Calculated properties

formula & symmetry & case & method & remark & me* [m0] \\
\hline
Li3 O4 V1 & I4̄2m, No. 121 & - & r2SCAN meta-GGA & doubtful & 5.33 \\
ordered Si₀.₇₅Ge₀.₂₅SSe & P1, No. 1 & - & rVV10 & - & 0.84 \\
Ca2 Sb2 Yb1 & P3̄m1, No. 164 & - & r2SCAN+rVV10 & - & 0.48 \\
ordered SnTe₀.₂₅S₁.₇₅ & P3m1, No. 156 & - & DFT-LDA & - & 0.40 \\
Fr2NbSeI5 & I4mm & - & HSE06 hybrid DFT & - & 1.12 \\
In2 O8 Pa1 Ta1 & Cmmm, No. 65 & - & r2SCAN meta-GGA & - & 12.00 \\
F5 Li4 Mn1 O1 & C2/m, No. 12 & - & r2SCAN+U & - & 1.20 \\
Ag2 Co1 F6 Zn1 & P2₁/c, No. 14 & - & r2SCAN+U & - & 0.46 \\
Cu6 F8 Sr1 & R3̄, No. 148 & - & GGA-PBEsol & - & 1.09 \\
Cu1 Ge1 N1 O1 & Pmc2₁, No. 26 & - & r2SCAN meta-GGA & - & 0.53 \\
Ba1 O2 & C2/c, No. 15 & - & r2SCAN meta-GGA & - & 0.71 \\
LaYO3 & P-6m2 & -1.6% biaxial strain in the (0001) plane & GGA-PBEsol & - & 0.52 \\